How well do first-principles methods describe Ca4YO(BO3)3 (Cm)?

Lattice thermal conductivity at 300 K. Calculations give 1.83 W/(m K) with Boltzmann equation in r2SCAN, 1.79 W/(m K) with Boltzmann equation in the hybrid HSE06 and 1.85 W/(m K) with Boltzmann equation in the hybrid HSE06, by the Boltzmann equation in HSE06. In the lab it is 2.6 W/(m K) (thermal conductivity, single crystal, along X, 293 K, along dielectric axis X) and 3.01 W/(m K) (thermal conductivity, single crystal, along Z, 293 K, along dielectric axis Z).

Static dielectric constant. Calculations give 10.2 with DFT (r2SCAN). In the lab it is 12 (single crystal, 298 K, 22 component).

Density. Calculations give 3.29 g/cm³ with DFT (r2SCAN), 3.28 g/cm³ with hybrid DFT (HSE06) and 3.33 g/cm³ with r2SCAN+rVV10. Measurements give 3.31 g/cm³ (single crystal) and 3.269 g/cm³.